Within r²SCAN, CoMoRh2 (Cmcm) is found to have an energy above the hull (EAH) of 37 meV per atom, a cohesive energy of 5.46 eV/atom, a DOS at EF of 0.62 per eV per atom, an unenhanced Sommerfeld coefficient γ of 5.80 mJ/(mol K²) and a D_calc of 11.2 g/cm3. Within r²SCAN, Al2As2Ca (R-3m) is found to have a Cv(50 K) of 27.0 J/(mol K), a Cv(100 K) of 67.0 J/(mol K), a Cv(200 K) of 102.5 J/(mol K), a Cv(298 K) of 113.5 J/(mol K), a Cv(600 K) of 122.0 J/(mol K) and a Cv(1000 K) of 123.5 J/(mol K). Within r²SCAN, BiCa2MgN (P4/mmm) is found to have a minimum optical phonon frequency ω_min at the Γ point (imaginary modes negative) of 78.46 cm^-1, a mean linear thermal expansivity at 300 K of 13.35 ×10⁻⁶ K⁻¹, a linear thermal expansion coefficient perpendicular to the c axis at 300 K of 13.66 ×10⁻⁶ K⁻¹, a linear thermal expansion coefficient parallel to the c axis at 300 K of 12.72 ×10⁻⁶ K⁻¹, an average Grüneisen parameter at 300 K of 1.471 and an isobaric heat capacity Cp at T = 300 K of 114.45 J/(mol K). Ti2Mo4Sn3C3 (C2/c) was studied in r²SCAN, where its energy above the hull (EAH) equals 101 meV per atom, its cohesive energy equals 5.66 eV/atom, its DOS at EF equals 0.60 per eV per atom, its unenhanced Sommerfeld coefficient γ equals 16.9 mJ/(mol K²), its D_calc equals 8.17 g/cm3 and its ΔHf (incl. SOC) equals -0.279 eV/atom. Sc5ZnAl4 (P4/mmm) was studied in r²SCAN, where its energy above the hull (EAH) equals 3 meV per atom, its cohesive energy equals 4.06 eV/atom, its DOS at EF equals 0.44 per eV per atom, its unenhanced Sommerfeld coefficient γ equals 10.5 mJ/(mol K²) and its D_calc equals 3.47 g/cm3. B4HfMo (P6/mmm) was studied in PET-OMAD-S (machine-learned potential), where its minimum optical phonon frequency ω_min at the Γ point (imaginary modes negative) equals 140.1 cm^-1, its mean linear thermal expansivity at 300 K equals 7.651 ×10⁻⁶ K⁻¹, its linear thermal expansion coefficient perpendicular to the c axis at 300 K equals -1.037 ×10⁻⁶ K⁻¹, its linear thermal expansion coefficient parallel to the c axis at 300 K equals 25.03 ×10⁻⁶ K⁻¹, its average Grüneisen parameter at 300 K equals 1.918 and its isobaric heat capacity Cp at T = 300 K equals 102.48 J/(mol K). Within r²SCAN, As2CoRuSr (I-4m2) is found to have an energy above the hull (EAH) of 21 meV per atom, a cohesive energy of 4.38 eV/atom, a DOS at EF of 0.40 per eV per atom, an unenhanced Sommerfeld coefficient γ of 4.65 mJ/(mol K²) and a D_calc of 6.92 g/cm3. Within r2SCAN+rVV10, amorphous Ge0.1Te0.6Se0.3 (remark: a learned potential made the glass) is found to have a vibrational contribution to the entropy at 300 K of 5.77 k_B per atom and an E_ZPE of 20.3 meV per atom. Ni7Ag2 (P-62m) was studied in PBEsol+DMFT, where its linear specific heat coefficient γ equals 211.50 mJ/(mol K²). Within r2SCAN+rVV10, CrCu2K2Te4 (C2/m) is found to have an energy above the hull (EAH) of 5 meV per atom, a cohesive energy of 3.28 eV/atom, a DOS at EF of 0.27 per eV per atom, an unenhanced Sommerfeld coefficient γ of 5.76 mJ/(mol K²), a D_calc of 5.32 g/cm3 and a ΔHf (incl. SOC) of -0.625 eV/atom. Al3Sr (Pmmn) was studied in r²SCAN, where its energy above the hull (EAH) equals 68 meV per atom, its cohesive energy equals 3.35 eV/atom, its DOS at EF equals 0.34 per eV per atom, its unenhanced Sommerfeld coefficient γ equals 3.24 mJ/(mol K²) and its D_calc equals 3.00 g/cm3. Within PBEsol+DMFT, hexagonal close-packed titanium (Ti) (shear strain of +6.75% between the [0001] and [11-20] directions) is found to have a linear specific heat coefficient γ of 3.075 mJ/(mol K²). In the lab, unstrained Ti (hex, P63/mmc) shows a Sommerfeld coefficient of 3.5 mJ/(mol K²). Within PBEsol+DMFT, AgAu2Co3Sb6 (R-3) is found to have a linear specific heat coefficient γ of 26.47 mJ/(mol K²). AsCl2Gd2 (P-3m1) was studied in r2SCAN+rVV10, where its energy above the hull (EAH) equals 0.0 meV per atom, its cohesive energy equals 5.04 eV/atom, its DOS at EF equals 0.30 per eV per atom, its unenhanced Sommerfeld coefficient γ equals 3.55 mJ/(mol K²) and its D_calc equals 5.84 g/cm3. Within r²SCAN, K2NbF7 (P21/c) is found to have a S_vib(50 K) of 35 J/(mol K), a S_vib(100 K) of 95 J/(mol K), a S_vib(200 K) of 197 J/(mol K), a S_vib(298 K) of 276 J/(mol K), a S_vib(600 K) of 434 J/(mol K) and a S_vib(1000 K) of 558 J/(mol K). Cu4Nb (I4/m) was studied in PBEsol+DMFT, where its linear specific heat coefficient γ equals 9.255 mJ/(mol K²).